At the r2SCAN meta-GGA level, MnZrSb2 [P-3m1, #164] shows an average Zr Bader charge of 1.47 e, an average Mn Bader charge of 0.70 e and an average Sb Bader charge of -1.08 e. At the r2SCAN meta-GGA level, FeSrGe3 [I4mm, #107] shows an average Sr Bader charge of 1.38 e, an average Fe Bader charge of 0.01 e and an average Ge Bader charge of -0.47 e. At the r2SCAN meta-GGA level, Al7Pd2Mg3 [R-3m, #166] shows an average Mg Bader charge of 1.57 e, an average Pd Bader charge of -2.77 e and an average Al Bader charge of 0.12 e. According to r2SCAN meta-GGA, AlZn4Ba4 [P4_2/n, #86] has an average Ba Bader charge of 1.02 e, an average Zn Bader charge of -1.05 e and an average Al Bader charge of 0.14 e. At the r2SCAN meta-GGA level, PdMg2Sr2 [C2/c, #15] shows an average Sr Bader charge of 1.18 e, an average Mg Bader charge of 0.33 e and an average Pd Bader charge of -3.01 e. According to r2SCAN meta-GGA, PtAc2RaO5 [P4/mbm, #127] has an average Ra Bader charge of 1.59 e, an average Pt Bader charge of 0.66 e, an average Ac Bader charge of 2.21 e and an average O Bader charge of -1.33 e. According to r2SCAN meta-GGA, Pt7Zn3 [C2/m] has an average Pt Bader charge of -0.32 e and an average Zn Bader charge of 0.75 e. According to r2SCAN meta-GGA, Ga2RhCr [Fm-3m, #225] has an average Cr Bader charge of 0.67 e, an average Rh Bader charge of -1.01 e and an average Ga Bader charge of 0.17 e. According to r2SCAN meta-GGA, GaNi2Mg [P4/mmm, #123] has an average Mg Bader charge of 1.57 e, an average Ni Bader charge of -0.90 e and an average Ga Bader charge of 0.24 e. According to r2SCAN meta-GGA, GaRu4Hf3 [R-3m, #166] has an average Hf Bader charge of 1.59 e, an average Ru Bader charge of -1.25 e and an average Ga Bader charge of 0.24 e. According to r2SCAN+rVV10, SrBa2Te3 [P-3m1, #164] has an average Ba Bader charge of 1.41 e, an average Sr Bader charge of 1.50 e and an average Te Bader charge of -1.44 e. At the r2SCAN meta-GGA level, Ta4Zr3 [I4/mmm, #139] shows an average Zr Bader charge of 0.67 e and an average Ta Bader charge of -0.50 e. At the r2SCAN meta-GGA level, D022 vanadium trialuminide shows an average V Bader charge of -0.04 e and an average Al Bader charge of 0.01 e. At the r2SCAN meta-GGA level, ZnAu4Ba2Si3 [P-4m2, #115] shows an average Ba Bader charge of 1.29 e, an average Au Bader charge of -0.93 e, an average Zn Bader charge of 0.40 e and an average Si Bader charge of 0.25 e. According to r2SCAN+U+rVV10, Mn2Ag3Br8 [C2/m, #12] has an average Ag Bader charge of 0.57 e, an average Mn Bader charge of 1.30 e and an average Br Bader charge of -0.54 e. At the r2SCAN+U level, NiNa6Cl8 [Fm-3m, #225] shows an average Na Bader charge of 0.88 e, an average Ni Bader charge of 1.19 e and an average Cl Bader charge of -0.81 e. At the r2SCAN meta-GGA level, CuIr2Mg8 [C2/m, #12] shows an average Mg Bader charge of 1.47 e, an average Ir Bader charge of -4.42 e and an average Cu Bader charge of -2.95 e. At the r2SCAN meta-GGA level, AuIr2La4 [Pnma, #62] shows an average La Bader charge of 1.35 e, an average Ir Bader charge of -1.97 e and an average Au Bader charge of -1.48 e. According to r2SCAN meta-GGA, Al2MnCr [P4mm, #99] has an average Cr Bader charge of -0.26 e, an average Mn Bader charge of -0.49 e and an average Al Bader charge of 0.37 e. According to r2SCAN meta-GGA, LuPbF5 [C2/c, #15] has an average Pb Bader charge of 1.65 e, an average Lu Bader charge of 2.37 e and an average F Bader charge of -0.81 e. At the r2SCAN meta-GGA level, BaSr5Mg6 [Cmmm] shows an average Ba Bader charge of 0.86 e, an average Sr Bader charge of 1.14 e and an average Mg Bader charge of -1.09 e. According to r2SCAN meta-GGA, Rh2Ga [I4/mmm] has an average Rh Bader charge of -0.34 e and an average Ga Bader charge of 0.68 e. According to r2SCAN meta-GGA, Mn10LaSi2 [C2, #5] has an average La Bader charge of 1.29 e, an average Mn Bader charge of 0.07 e and an average Si Bader charge of -0.97 e. According to r2SCAN+U, K2WF7 [C2/c] has an average K Bader charge of 0.92 e, an average W Bader charge of 3.19 e and an average F Bader charge of -0.72 e.